When rhombohedral MgSnSe₃ (R3̄) is calculated with MS-PBEl, the volume is 25.1 Å³ per atom.
When tetragonal FeNi₅Cu₂ (I4/mmm) is calculated with r2SCAN, the resistivity times mean free path along worst axis is 9.80 ×10⁻¹⁶ Ω m² and the spin polarisation of current is 70 %.
When tetragonal Y₂Cu₄GaSi₃ (P4̄m2) is calculated with r2SCAN, the volume is 15.8 Å³ per atom.
When a substitutional Bi impurity at the Se site (site 2 of 2) in orthorhombic SeO₂ (Pmc2₁) (1-in-8 replacement) is calculated with HSE06+D3(BJ) (remark: doubtful: it includes the strain energy of another functional's geometry), the substitution energy is -0.05 eV.
We ran MGGAC on the (101̄0) hexagonal LaPdCd surface (P6̄2m) (d_slab = 6.6 Å) and found that its calculated band gap is 0.00 eV.
When Tl3VCl6 (P21/c) is calculated with r2SCAN+U+rVV10, the net moment is 0.20 μB per atom.
When orthorhombic SrInAlTeSe₃ (Aem2) is calculated with PBEsol, the mean electron mass is 0.24 electron masses.
We ran r2SCAN on orthorhombic La₂NCl₃ (Ibam) and found that its volume is 24.7 Å³ per atom.
We ran r2SCAN+U+rVV10 on monoclinic NaPb₂MnCl₈ (P2/m) and found that its states at Fermi level with spin-orbit coupling is 0.20 per eV per atom.
When tetragonal Pt₄GaSn (P4/mmm) is calculated with LAK (remark: doubtful), the density of states within about 0.2 eV of the Fermi level is 0.351 states/eV per atom.
When diffusion of the Si_In-V_In complex in InP (charge state -2) is calculated with RPA+ on HSE06's orbitals (remark: this method missed its lab check), the migration barrier (in all three dimensions) is 2.98 eV.
When monoclinic ordered Cs₀.₇₅Rb₁.₂₅Se (Pm) (with the lattice vectors of Cs₃Rb₅Te₄) is calculated with r2SCAN, the lowest optical phonon at the zone centre (negative if imaginary) is 18.89 cm⁻¹.
We ran r2SCAN+U on MnPtAsO6 (C2/c) (at 300 K) and found that its lattice thermal conductivity is 13 W/(m K), its isotopically pure lattice thermal conductivity is 13 W/(m K), its lattice thermal conductivity in 100 nm grains is 7.7 W/(m K), its lattice thermal diffusivity is 4.5 mm²/s, its isochoric heat capacity is 2.88 MJ/(m³ K) and its heat capacity weighted anharmonic linewidth percent of frequency is 1.0.
When rhombohedral IrRu (R3̄m) is calculated with r2SCAN, the resistivity at 300 K is 6.6 μΩ cm.
When monoclinic CaCu(SeO₃)₂ (C2/c) is calculated with HSE06, the calculated least direct gap is 3.97 eV.
When orthorhombic Sr₂AlSbSe₅ (Cmc2₁) is calculated with r2SCAN+rVV10, the mean Bader charge (Sr) is 1.53 e, the mean Bader charge (Al) is 2.20 e, the mean Bader charge (Sb) is 1.05 e and the mean Bader charge (Se) is -1.26 e.
When a-Ta₀.₈Ca₀.₂O₁.₆N₀.₄ deposited on GaN is calculated with r2SCAN with hybrid band edges (remark: a learned potential made the glass; this method failed a lab check: barrier for electrons), the electron barrier is 0.916 eV.
When Ba2HgF6 (Immm) is calculated with r2SCAN, the nearest neighbours (Hg–F) is 2.41 Å and the nearest neighbours (Ba–F) is 2.63 Å.
We ran r2SCAN on Ca3Mg4Ag4 (Immm) and found that its mean Bader charge (Ca) is 1.36 e, its mean Bader charge (Mg) is 1.26 e and its mean Bader charge (Ag) is -2.28 e.
When monoclinic Sn₃S₄Se₂ (C2/m) is calculated with r2SCAN+D3(BJ), the energy of formation is -0.54 eV per atom.
We ran r2SCAN on orthorhombic BiGaO₃ (Pcca) (under uniaxial strain of +2.4% in the [001] direction, other dimensions fixed) and found that its calculated band gap is 2.44 eV.
We ran r2SCAN on a neutral missing Mn atom in Heusler Ir₂MnGa (Mn-rich growth conditions) and found that its unrelaxed formation energy is 2.12 eV and its change of net moment is 4.3 μB.
We ran r2SCAN+rVV10 on ZrTi2Te4 (C2/m) and found that its mean Bader charge (Zr) is 1.49 e, its mean Bader charge (Ti) is 1.33 e and its mean Bader charge (Te) is -1.04 e.
We ran r2SCAN on tetragonal Cu₇Ag (P4/mmm) and found that its permittivity at 633 nm (ε1) is -11 and its permittivity at 633 nm (ε2) is 7.6.